1. Ge1 Ni1 Pt1 Si1 (Pmn2$_1$, No. 31): DFT-PBE conventional cell volume (8 atoms) 117.8 Å³, volume per atom 14.72 Å³
2. Ni1 Sb2 (Pnnm, No. 58): DFT (LDA) conventional cell volume (6 atoms) 120.9 Å³
3. Ag1 O4 P1 Sr1 (Cmcm, No. 63): DFT-PBEsol cell volume V (Z = 4) 388.3 Å³, volume per atom 13.87 Å³
4. zinc-blende BAs: GFN1-xTB (tight binding) unit cell volume 104.5 Å³, number of formula units Z 4
5. Ni4 Re1 (I4/m, No. 87): SevenNet-0 (machine-learned potential) cell volume V (10 atoms) 116.5 Å³
6. Hg1 Se2 Zn1 (P-4m2, No. 115): DFT-r2SCAN cell volume 103.9 Å³, number of formula units Z 1
7. Al1 Fe14 Mn1 (Cmmm, No. 65): DFT-r2SCAN cell volume (32 atoms) 382.4 Å³
8. 24R-SiC: DFT-r2SCAN unit-cell volume (hexagonal axes, 48 atoms) 495.6 Å³
9. Ag2 Cd1 Ge1 S4 (I-4, No. 82): PBEsol+D3(BJ) volume of the unit cell 347.7 Å³, number of atoms in the cell 16, volume per atom 21.73 Å³
10. Hf1 S1 Te1 (R-3m, No. 166): r²SCAN+rVV10 cell volume V (hexagonal axes) 481.2 Å³, number of atoms in the cell 18, volume per atom 26.73 Å³
11. Bi1 Sb1 (R3m, No. 160): PET-OMat-S (machine-learned potential) unit cell volume (hexagonal axes, 6 atoms) 205.9 Å³
12. Cu3BSe4 (I-42m): r²SCANh unit cell volume 295.8 Å³, number of formula units Z 2